DFT results

[harmonic phonons (r2SCAN, with PBEsol+U's Born charges)] FeLi4SbTe2O12 (P1): zero-point energy by r2SCAN = 73.8 meV per atom, top of the phonon spectrum by r2SCAN = 807 cm⁻¹, lowest phonon among the waves that double the cell (negative if imaginary) by r2SCAN = 44 cm⁻¹, ratio of the lowest phonon gap's upper edge to its lower (1 if there is no gap) by r2SCAN = 1.03, harmonic heat capacity per volume at 298 K by r2SCAN = 3.004 MJ/(m³·K)